First-principles data

CaGaSiN (space group #129) by MS-PBEl -> density of states within about 0.2 eV of the Fermi level 0.159 states/eV per atom
amorphous La2Si2O7, interstitial O, mean over sites, Fermi level at the valence band's top, against O2 molecules by HSE06 (remark: this method failed its lab check; a learned potential made the glass) -> formation energy (charge 0) 0.36 eV, formation energy (charge -1) 2.97 eV, formation energy (charge -2) 4.65 eV
Sr₃MgSe₄ (space group #123) by PBEsol -> bulk modulus 48 GPa
InGeF₇ (space group #4) by r2SCAN -> vibrational free energy (50 K) 58 meV/atom, vibrational free energy (100 K) 56 meV/atom, vibrational free energy (200 K) 45 meV/atom, vibrational free energy (298 K) 26 meV/atom, vibrational free energy (600 K) -70 meV/atom, vibrational free energy (1000 K) -253 meV/atom
Bi₃Te₂Cl₁₀ (space group #2) by r²SCAN+rVV10 shifted to the HSE06 gap -> theoretical onset above band gap 0.02 eV, onset of direct absorption at 10 per μm 1.78 eV, efficiency of an ideal solar cell 0.5 μm thick by direct absorption 19.5 %
CoIr₃ (space group #44), 193Ir Mössbauer resonance by r2SCAN -> mean isomer shift against Ir metal 0.33 mm/s
SrVNiAs₂ (space group #119) by PBEsol+SOC -> net moment 0.20 μB per atom
In₄AlN₅ (space group #160), -3% strain applied along the [11̄00] axis by r2SCAN -> lowest optical phonon at the zone centre (negative if imaginary) 51.99 cm⁻¹
In₆PuO₁₂ (space group #148) by r2SCAN -> cohesive energy 4.68 eV/atom, density 7.72 g/cm³, formation energy with spin-orbit coupling -1.996 eV/atom
amorphous Al87La13 oxide by r²SCAN with HSE06's shift (remark: a learned potential made the glass) -> refractive index at 633 nm 1.731
MgCdSe2 (space group Cm), (010) surface, 6.4 Å film by LDA (remark: doubtful: it includes the strain energy of another functional's geometry) -> surface energy 0.57 J/m²
L12 Pt₃In, calculated at 600 K by r2SCAN -> frequency below which heat is carried (50%) 54 cm-1, frequency below which heat is carried (90%) 120 cm-1
InGa₂Al₂P₅ (space group #119) by GFN1-xTB (tight binding) (remark: without LO-TO splitting) -> top optical phonon 397 cm⁻¹
Hf₈Ni (space group #139) by r2SCAN -> volume 20.6 Å³ per atom
Ba₂ScIrO₆ (space group #225) by HSE06 -> theoretical least direct gap 1.12 eV
NbZn₂Tl (space group #123) by PBEsol -> density 10.57 g/cm³, mean distance to the nearest neighbour 2.864 Å, lattice constant a 4.098 Å, lattice constant c 4.003 Å, mean distance from the Tl site to its 12 nearest neighbours 2.876 Å